First-principles data

DFT-r2SCAN run on Nb8C (Pmn21) finished: E_form = -0.17 eV per atom
DFT-r2SCAN run on BaTi2Nb2O6 (P4/mmm) finished: E_form = -2.89 eV per atom
revTPSS run on C15 ScAl2 (Fd-3m) finished: E_form = -0.50 eV per atom [expt.: formation enthalpy -141.6 kJ/mol (reaction calorimetry)]
PET-OMAD-S (machine-learned potential) run on ZnAsP (I212121) finished: E_form = -0.09 eV per atom
DFT-PBEsol run on SrAl2TiO6 (R-3) finished: E_form = -3.09 eV per atom
vdW-DF3-opt2 run on Ta6InSn (Pm-3) finished: E_form = 0.06 eV per atom
r2SCAN+rVV10 run on Cs3La3UTe8 (R-3m) finished: E_form = -1.58 eV per atom
DFT-r2SCAN run on In2Ga2S5Se (C2) finished: E_form = -0.64 eV per atom
DFT-r2SCAN run on Ti2Se3 (P21/m) finished: E_form = -1.36 eV per atom
DFT-r2SCAN run on Zn4B6O12Se (I-43m) finished: E_form = -2.24 eV per atom
r2SCAN+rVV10 run on C7H5Cl2O2Re (P21/m) finished: E_form = -0.32 eV per atom
PET-OMAD-S (machine-learned potential) run on Al4PAs2Sb (P-42m) finished: E_form = -0.35 eV per atom
optB86b-vdW run on Rb2ZrClI3Br2 (Cm) finished: E_form = -1.81 eV per atom
DFT-r2SCAN run on KTlCr2O8 (P-3) finished: E_form = -1.68 eV per atom
DFT (LDA) run on TiPd2Cu (P4/mmm) finished: E_form = -0.42 eV per atom
DFT-r2SCAN run on Rb3Re2O8 (R-3m) finished: E_form = -1.98 eV per atom
DFT-r2SCAN run on BiCuF5 (C2/c) finished: E_form = -2.22 eV per atom
DFT-r2SCAN run on Y3ZnS2 (Immm) finished: E_form = -1.62 eV per atom
DFT-r2SCAN run on Bi2RuO5 (P21/c) finished: E_form = -1.15 eV per atom
r2SCAN+U+rVV10 run on NaTl2TiI6 (P1) finished: E_form = -0.92 eV per atom
PBEsol+D3 run on Ba2AuP (R-3m) finished: E_form = -0.82 eV per atom
DFT-r2SCAN run on Cs2Ni3C14Bi4 (P6/m) finished: E_form = -0.01 eV per atom
DFT-r2SCAN run on Cs2NaPuF6 (Fm-3m) finished: E_form = -3.44 eV per atom
vdW-DF2 run on Nb6Pt7 (R-3m) (remark: doubtful: it includes the strain energy of another functional's geometry) finished: E_form = -0.28 eV per atom